First-principles data

tetragonal yttrium dicarbide, uniaxial strain ∥ [001]: -3%; GGA-PBEsol; mean transverse strain 0.224 %
In2AlN3 (space group P-3m1, trigonal), uniaxial strain ∥ [0001]: -1.2%; GGA-PBEsol; mean transverse strain 0.242 %
K2PdC2 (space group P-3m1, trigonal), uniaxial strain ∥ [0001]: +0.5%; GGA-PBEsol; mean transverse strain -0.097 %
Ti2CSn MAX phase, uniaxial strain ∥ [0001]: +1%; GGA-PBEsol; mean transverse strain -0.207 %
MgZnO2 (space group R3m, rhombohedral), uniaxial strain ∥ [11-20]: +0.75%; GGA-PBEsol; mean transverse strain -0.272 %
GeSiN2O (space group P21), +2% uniaxial strain along [010]; GGA-PBEsol; mean transverse strain -0.191 %
PdTe2 (palladium ditelluride) (space group P-3m1, trigonal), uniaxial strain ∥ [11-20]: -1.5%; GGA-PBEsol; mean transverse strain 0.564 %
TiSiC2 (space group R3m, rhombohedral), uniaxial strain ∥ [1-100]: -1%; GGA-PBEsol; mean transverse strain 0.243 %
NiAg (space group R-3m), +1.5% uniaxial strain along [0001]; GGA-PBEsol; mean transverse strain -0.368 %
AlBNP (space group P3m1, trigonal), uniaxial strain ∥ [11-20]: +0.5%; GGA-PBEsol; mean transverse strain -0.085 %
hexagonal lanthanum(III) oxide (space group P-3m1, trigonal), uniaxial strain ∥ [11-20]: -0.5%; GGA-PBEsol; mean transverse strain 0.218 %
ScAl2N3 (space group I-4m2, tetragonal), uniaxial strain ∥ [110]: -1%; GGA-PBEsol; mean transverse strain 0.395 %
Ti3Nb3Al2C4 (space group P3m1, trigonal), uniaxial strain ∥ [11-20]: +1%; GGA-PBEsol; mean transverse strain -0.237 %
Al3AsSb2 (space group P3m1, trigonal), uniaxial strain ∥ [0001]: -1.5%; GGA-PBEsol; mean transverse strain 0.352 %
Tl2LiInCl6 (space group P-3m1, trigonal), uniaxial strain ∥ [0001]: -2%; GGA-PBE; mean transverse strain 0.035 %
B2NP (space group P-4m2, tetragonal), uniaxial strain ∥ [001]: +3%; r2SCAN meta-GGA; mean transverse strain -0.533 %